## platinum silicide (100)/niobium pentoxide (100)
r²SCAN+rVV10 results
shortest interfacial contact distance: 1.66 angstrom
potential step due to the interface dipole: 0.14 eV

## tungsten disilicide (001)/indium disilicate (010)
r²SCAN+rVV10 results
shortest interfacial contact distance: 1.72 angstrom
potential step due to the interface dipole: 1.20 eV

## P21/m MoTe2(001) on C2/c SrSiO3(10-1)
r²SCAN+rVV10 results
shortest interfacial contact distance: 2.52 angstrom
potential step due to the interface dipole: 0.40 eV

## rhodium monotelluride (10-10)/indium fluoride (01-12)
r²SCAN+rVV10 results
shortest interfacial contact distance: 2.50 angstrom
potential step due to the interface dipole: -0.52 eV

## molybdenum disilicide (001)/boron arsenide (100)
r²SCAN+rVV10 results
shortest interfacial contact distance: 2.15 angstrom

## I4/m Ti5Te4(110) on P-3m1 CaCd2Sb2(10-11)
r²SCAN+rVV10 results
shortest interfacial contact distance: 3.02 angstrom
potential step due to the interface dipole: 0.01 eV

## cubic tantalum nitride (100)/barium trisulfide (001)
r²SCAN+rVV10 results
shortest interfacial contact distance: 2.24 angstrom
potential step due to the interface dipole: -1.98 eV

## δ-NbN(100)/TiP2S6(110)
r²SCAN+rVV10 results
shortest interfacial contact distance: 2.53 angstrom
potential step due to the interface dipole: -2.06 eV

## trigonal germanium dioxide (10-10)/zirconium dichloride (0001)
r²SCAN+rVV10 results
shortest interfacial contact distance: 2.81 angstrom

## CuAl(001)/perovskite calcium stannate (010)
r²SCAN+rVV10 results
shortest interfacial contact distance: 1.75 angstrom
potential step due to the interface dipole: -0.13 eV

## tin(110)/rhombohedral molybdenum disulfide (0001)
r²SCAN+rVV10 results
shortest interfacial contact distance: 3.24 angstrom
potential step due to the interface dipole: -0.41 eV

## P63/mmc NiSb(0001) on Fddd Ag2SeO4(001)
r²SCAN+rVV10 results
shortest interfacial contact distance: 1.75 angstrom
potential step due to the interface dipole: -1.53 eV

## tin(100)/AlInP2(100) [zincblende (110)]
r²SCAN+rVV10 results
shortest interfacial contact distance: 2.64 angstrom
potential step due to the interface dipole: -0.62 eV

## zinc telluride (100)/indium phosphide (100), coincidence cell 2
r²SCAN+rVV10 results
shortest interfacial contact distance: 2.33 angstrom

## monoclinic molybdenum dioxide (100)/K2PtS2(013)
r²SCAN+rVV10 results
shortest interfacial contact distance: 2.53 angstrom
potential step due to the interface dipole: 0.98 eV

## dinickel germanide (100)/monoclinic bismuth vanadate (010)
r²SCAN+rVV10 results
shortest interfacial contact distance: 1.88 angstrom
potential step due to the interface dipole: -0.24 eV

## tin(110)/c-BN(110)
r²SCAN+rVV10 results
shortest interfacial contact distance: 2.30 angstrom
potential step due to the interface dipole: -0.372 eV

## Nb4AlC3(0001)/strontium chloride (111)
r²SCAN+rVV10 results
shortest interfacial contact distance: 2.66 angstrom
potential step due to the interface dipole: 1.25 eV

## PtSn2(111)/Co2Al9(101)
r²SCAN+rVV10 results
shortest interfacial contact distance: 2.45 angstrom
contact potential V_c: 0.107 eV

## hafnium carbide (100)/germanium selenide (100)
r²SCAN+rVV10 results
shortest interfacial contact distance: 2.22 angstrom
potential step due to the interface dipole: -0.22 eV

## silver(110)/tricalcium tungstate (001), coincidence cell 4
r²SCAN+rVV10 results
shortest interfacial contact distance: 2.19 angstrom
potential step due to the interface dipole: 1.45 eV

## hafnium tritelluride (10-1)/silver aluminum telluride (101)
r²SCAN+rVV10 results
shortest interfacial contact distance: 2.81 angstrom
potential step due to the interface dipole: -0.316 eV

## I4/mmm TaNi2(112) on Pnma LaBO3(101)
r²SCAN+rVV10 results
shortest interfacial contact distance: 2.00 angstrom
potential step due to the interface dipole: 1.16 eV

## dizirconium silicide (101)/sodium fluoride (100), coincidence cell 2
r²SCAN+rVV10 results
shortest interfacial contact distance: 2.21 angstrom
potential step due to the interface dipole: 2.13 eV